DFT results

PBEsol+DMFT predicts that Co6 Nb1 Ti5 in Cmmm (at 2 GPa) has an electronic heat capacity coefficient γ of 74.40 mJ/(mol K²).
PBEsol+DMFT gives δ′-Ti2N in I41/amd an electronic heat capacity coefficient γ of 3.813 mJ/(mol K²).
PBEsol+DMFT gives C1 Mo2 Pr1 Si2 in P4/mmm (-2.25% (001) biaxial strain) an electronic heat capacity coefficient γ of 8.634 mJ/(mol K²).
PBEsol+DMFT predicts that W2CoCuAl4 in R-3m has an electronic heat capacity coefficient γ of 13.552 mJ/(mol K²).
PBEsol+DMFT gives Ir2 Ni3 in R$\bar{3}$m an electronic heat capacity coefficient γ of 26.205 mJ/(mol K²).
PBEsol+DMFT gives ZrMoSi in Pnma an electronic heat capacity coefficient γ of 3.960 mJ/(mol K²).
PBEsol+DMFT gives N3 Ti2 Y1 in I4/mmm an electronic heat capacity coefficient γ of 6.834 mJ/(mol K²).
PBEsol+DMFT gives Nb5 Se2 in I4/mmm an electronic heat capacity coefficient γ of 12.901 mJ/(mol K²).
PBEsol+DMFT predicts that Ba2CaMnO6 in Fm-3m has an electronic heat capacity coefficient γ of 40.97 mJ/(mol K²).
PBEsol+DMFT gives Co1 Cr1 P2 in P2$_{1}$/m an electronic heat capacity coefficient γ of 7.080 mJ/(mol K²).
PBEsol+DMFT gives Ge1 Ti2 in I4/mcm an electronic heat capacity coefficient γ of 4.026 mJ/(mol K²).
PBEsol+DMFT predicts that Ge1 Ni6 Zn1 in P$\bar{6}$m2 has an electronic heat capacity coefficient γ of 49.792 mJ/(mol K²).